First-principles data

1. Ti [P6/mmm, no. 191]: r2SCAN avg. Bader vol. (Ti) 16.6 Å3
2. Y2Co3CuGe4 [P-4m2]: r2SCAN avg. Bader vol. (Y) 14.9 Å3, avg. Bader vol. (Co) 14.5 Å3, avg. Bader vol. (Cu) 14.4 Å3, avg. Bader vol. (Ge) 17.9 Å3
3. Mn₂PdAu₂ [C2/m, no. 12]: r2SCAN avg. Bader vol. (Mn) 11.4 Å3, avg. Bader vol. (Pd) 17.2 Å3, avg. Bader vol. (Au) 19.8 Å3
4. LiTlBe₂Cl₆ [C2/c, no. 15]: r2SCAN+rVV10 avg. Bader vol. (Li) 3.9 Å3, avg. Bader vol. (Tl) 32.1 Å3, avg. Bader vol. (Be) 1.8 Å3, avg. Bader vol. (Cl) 31.8 Å3
5. CsRbGd₂S₄ [P-6m2, no. 187]: r2SCAN+rVV10 avg. Bader vol. (Cs) 35.2 Å3, avg. Bader vol. (Rb) 27.5 Å3, avg. Bader vol. (Gd) 16.9 Å3, avg. Bader vol. (S) 32.6 Å3
6. Nb₃SeI₃Br₄ [P3m1, no. 156]: r2SCAN+rVV10 avg. Bader vol. (Nb) 14.7 Å3, avg. Bader vol. (Se) 27.9 Å3, avg. Bader vol. (I) 37.9 Å3, avg. Bader vol. (Br) 31.4 Å3
7. Mg₂ZrIr [F-43m, no. 216]: r2SCAN avg. Bader vol. (Mg) 6.1 Å3, avg. Bader vol. (Zr) 16.8 Å3, avg. Bader vol. (Ir) 42.2 Å3
8. Na₂CaPuCl₈ [P2/m, no. 10]: r2SCAN+U avg. Bader vol. (Na) 9.6 Å3, avg. Bader vol. (Ca) 13.6 Å3, avg. Bader vol. (Pu) 18.1 Å3, avg. Bader vol. (Cl) 35.6 Å3
9. HfZr₂FeCu₂Al₃ [Amm2, no. 38]: r2SCAN avg. Bader vol. (Hf) 15.3 Å3, avg. Bader vol. (Zr) 15.1 Å3, avg. Bader vol. (Fe) 24.6 Å3, avg. Bader vol. (Cu) 22.1 Å3, avg. Bader vol. (Al) 10.9 Å3
10. Nd₂ThS₅ [Pnma, no. 62]: r2SCAN avg. Bader vol. (Nd) 18.9 Å3, avg. Bader vol. (Th) 19.8 Å3, avg. Bader vol. (S) 26.3 Å3
11. C6H12N2S2 [P21/c]: r2SCAN+rVV10 avg. Bader vol. (C) 7.9 Å3, avg. Bader vol. (H) 5.8 Å3, avg. Bader vol. (N) 12.2 Å3, avg. Bader vol. (S) 26.4 Å3
12. IrV5Te12 [Cm]: r2SCAN+rVV10 avg. Bader vol. (Ir) 19.6 Å3, avg. Bader vol. (V) 11.4 Å3, avg. Bader vol. (Te) 32.7 Å3